Computed values

[DFT (r2SCAN)] Li4P3 [Pnma, no. 62]: interband contribution to ε2 at 3 eV = 4.6, interband contribution to ε2 at 5 eV = 8.7
[r2SCAN+rVV10] CuSbSe2 [R3m, no. 160]: interband contribution to ε2 at 0.5 eV = 2.7, interband contribution to ε2 at 0.75 eV = 0.80, interband contribution to ε2 at 1 eV = 1.2, interband contribution to ε2 at 1.25 eV = 12, interband contribution to ε2 at 1.5 eV = 27, interband contribution to ε2 at 2 eV = 19
[DFT (r2SCAN)] beta-W-type Nb3In: interband contribution to ε2 at 0.5 eV = 117, interband contribution to ε2 at 0.75 eV = 47, interband contribution to ε2 at 1 eV = 21, interband contribution to ε2 at 1.25 eV = 31, interband contribution to ε2 at 1.5 eV = 33, interband contribution to ε2 at 2 eV = 25
[DFT (r2SCAN)] Ba3Ga4Al2 [C2/m]: interband contribution to ε2 at 3 eV = 14, interband contribution to ε2 at 5 eV = 5.8